First-principles data

r2SCAN+U+rVV10 gives CrSn₂F₆ [C2/c] a DOS effective mass m_d* of the conduction band of 3.3 mₑ, an effective density of states for electrons at T = 300 K of 1.5e+20 per cm³, a CB1–CB2 separation within the CBM spin channel of 0.00 eV, a separation between the spin-up and spin-down conduction band minima of 0.39 eV, a m_h of 12 mₑ and a density of states effective mass of holes of 11 mₑ. r2SCAN+rVV10 gives C₁₀H₁₆N₈O₃ [I4₁] a DOS effective mass m_d* of the conduction band of 12 mₑ, an effective density of states for electrons at T = 300 K of 1.1e+21 per cm³, an energy of the next conduction band above the lowest one of 0.00 eV, a m_h of 12 mₑ, a density of states effective mass of holes of 6.5 mₑ and a valence band effective density of states N_v at 300 K of 4.1e+20 per cm³. r2SCAN+rVV10 gives Cm₂Cl₃ [C2/m] a DOS effective mass m_d* of the conduction band of 12 mₑ, an effective density of states for electrons at T = 300 K of 1.1e+21 per cm³, a CB1–CB2 separation within the CBM spin channel of 0.06 eV, a m_h of 5.2 mₑ, a density of states effective mass of holes of 6.2 mₑ and a valence band effective density of states N_v at 300 K of 3.9e+20 per cm³. r2SCAN predicts that Ca₂PtPuO₆ [C2/m] has a DOS effective mass m_d* of the conduction band of 7.5 mₑ, an effective density of states for electrons at T = 300 K of 5.1e+20 per cm³, a CB1–CB2 separation within the CBM spin channel of 0.00 eV, a m_h of 2.5 mₑ, a density of states effective mass of holes of 5.3 mₑ and a valence band effective density of states N_v at 300 K of 3e+20 per cm³. r2SCAN+rVV10 gives Li3ScI6 [C2] a DOS effective mass m_d* of the conduction band of 5.7 mₑ, an effective density of states for electrons at T = 300 K of 3.5e+20 per cm³, an energy of the next conduction band above the lowest one of 0.01 eV, a m_h of 1.4 mₑ, a density of states effective mass of holes of 3.1 mₑ and a valence band effective density of states N_v at 300 K of 1.3e+20 per cm³. r2SCAN+U gives BiVO₃F [P2₁/c] a DOS effective mass m_d* of the conduction band of 5.7 mₑ, an effective density of states for electrons at T = 300 K of 3.4e+20 per cm³, a CB1–CB2 separation within the CBM spin channel of 0.00 eV, a separation between the spin-up and spin-down conduction band minima of 0.71 eV, a m_h of 17 mₑ and a density of states effective mass of holes of 14 mₑ. r2SCAN gives K₄W₂O₆S₂·3H₂O [C2/c] a DOS effective mass m_d* of the conduction band of 5.7 mₑ, an effective density of states for electrons at T = 300 K of 3.5e+20 per cm³, an energy of the next conduction band above the lowest one of 0.00 eV, a m_h of 21 mₑ, a density of states effective mass of holes of 15 mₑ and a valence band effective density of states N_v at 300 K of 1.5e+21 per cm³. r2SCAN+rVV10 gives AsCl₃ [P2₁2₁2₁] a DOS effective mass m_d* of the conduction band of 2.0 mₑ, an effective density of states for electrons at T = 300 K of 7.3e+19 per cm³, an energy of the next conduction band above the lowest one of 0.00 eV, a m_h of 4.3 mₑ, a density of states effective mass of holes of 12 mₑ and a valence band effective density of states N_v at 300 K of 1e+21 per cm³. r2SCAN gives Cu₃(PO₄)₂ [P2₁/c] a DOS effective mass m_d* of the conduction band of 8.2 mₑ, an effective density of states for electrons at T = 300 K of 5.9e+20 per cm³, a CB1–CB2 separation within the CBM spin channel of 0.00 eV, a separation between the spin-up and spin-down conduction band minima of 0.25 eV, a m_h of 12 mₑ and a density of states effective mass of holes of 12 mₑ. r2SCAN+U gives CsGdNiO₃ [Cmcm] a DOS effective mass m_d* of the conduction band of 7.0 mₑ, an effective density of states for electrons at T = 300 K of 4.6e+20 per cm³, a CB1–CB2 separation within the CBM spin channel of 0.00 eV, a m_h of 5.7 mₑ, a density of states effective mass of holes of 8.4 mₑ and a valence band effective density of states N_v at 300 K of 6.1e+20 per cm³. r2SCAN predicts that TlAgRhF6 [P312] has a DOS effective mass m_d* of the conduction band of 14 mₑ, an effective density of states for electrons at T = 300 K of 1.3e+21 per cm³, a CB1–CB2 separation within the CBM spin channel of 2.21 eV, a m_h of 5.8 mₑ, a density of states effective mass of holes of 5.2 mₑ and a valence band effective density of states N_v at 300 K of 3e+20 per cm³. r2SCAN+rVV10 predicts that C₁₀H₃₂CuN₂O₁₄P₄ [P1̄] has a DOS effective mass m_d* of the conduction band of 15 mₑ, an effective density of states for electrons at T = 300 K of 1.4e+21 per cm³, a CB1–CB2 separation within the CBM spin channel of 3.45 eV, a separation between the spin-up and spin-down conduction band minima of 3.45 eV, a density of states effective mass of holes of 10 mₑ and a valence band effective density of states N_v at 300 K of 8.3e+20 per cm³.